First-principles data

compound & space group & case & theory & remark & result \\
\hline
ScO2 & C2/m & O vacancy, site 4i at 0.4 0 0.55, in equilibrium with the phases into which the crystal would decompose & r2SCAN with HSE06 band edges & further charges may be stable & defect formation energy at the valence band maximum (q = 0) 0.72 eV \\
ScTe4 & P4/mcc & - & PBEsol with spin–orbit coupling & - & T$_c$ (μ* = 0.10) 0.62 K; T$_c$ (μ* = 0.16) 0.11 K \\